Computed values

[r²SCAN+rVV10] Mg2PdIn2 in P4mm: magnetic moment = 0.00 μB per formula unit
[SCAN] 211 MAX phase Cr₂AlC (remark: in its own antiferromagnetic order): total magnetic moment per formula unit = 0.00 μB
[DFT-r2SCAN] CaSi₂O₅ in #55: total spin moment per formula unit = 0.00 μB
[r²SCAN+rVV10] Ta₂Se₃ in #11: magnetic moment = 0.00 μB/formula unit
[DFT-PBEsol] Zr4Co2In5 in P2/m: magnetic moment = 0.00 μB/formula unit
[r²SCAN+U] NiFeGaO₄ in #91: net magnetic moment = 0.00 μB per formula unit
[DFT-PBE] Mn₆In₂CN in #123 (remark: another spin order may be lower): magnetic moment = 8.07 μB per formula unit
[DFT-r2SCAN] Ca₂PtSi₃ in #69: total spin moment = 0.00 μB/formula unit